weberite-type La3TaO7, under uniaxial strain of -3% in the [010] direction, other dimensions fixed | r²SCAN0+SOC | computed bandgap: 5.90 eV; vs experiment: unstrained La3TaO7 (orthorhombic weberite, Cmcm): band gap 4.6 eV
(11-20) trigonal CsGeBiBr6 surface (P312), thickness t = 3.6 Å | hybrid DFT (HSE06) | computed bandgap: 3.30 eV
K3Sc3USe8 (R-3m) | hybrid DFT (HSE06) | computed bandgap: 2.08 eV
tetragonal AgHg2GaSe4 (I-42m), in the AgCd2GaSe4 lattice | revM11 | computed bandgap: 4.61 eV
C18H4F4N4S4 (P-1) | HSE06+D3 | computed bandgap: 2.01 eV
orthorhombic Mg30FeCrO32 (Pmmm) | hybrid DFT (HSE06) | computed bandgap: 2.80 eV
trigonal Cd3Zn3Se5Te (P3m1), +1.6% (0001) biaxial strain, out-of-plane dimension fixed | hybrid DFT (HSE06) | computed bandgap: 1.30 eV
monoclinic Sr3MnO5 (C2/c) | r²SCAN+U | computed bandgap: 2.64 eV
monoclinic Cs2Ba2PuO6 (C2/m) | hybrid DFT (HSE06) | computed bandgap: 2.67 eV
iseite (Mn2Mo3O8) | hybrid DFT (HSE06) | computed bandgap: 2.62 eV
cubic CaAu7 (Fm-3m) | DFT (r2SCAN) | computed bandgap: 0.00 eV
tetragonal Zn2SiS4 (I-42m) | DD-RSH-CAM with spin-orbit coupling | computed bandgap: 4.88 eV
trigonal CaZrP2O8 (P-3m1) | hybrid DFT (HSE06) | computed bandgap: 5.30 eV
monoclinic Al72O71N24Se (Cm) | DFT (r2SCAN) | computed bandgap: 3.71 eV
orthorhombic Ga3AlPAs3 (Amm2), -0.75% isotropic strain within the (001) plane | MS-B86bl | computed bandgap: 1.12 eV
HfSnO4 (I-4m2) | M11 | computed bandgap: 10.68 eV